Computed values

Q: What does r²SCAN give for orthorhombic ordered Sr₀.₅Ca₁.₅Pt (Pmc2₁, no. 26)?
A: The bulk modulus is 47 GPa.

Task: estimate the r²SCAN result for Pd14CuSb (Amm2).
Answer: resistivity times mean free path along worst axis 19.9 ×10⁻¹⁶ Ω m² and spin polarisation of current 4 %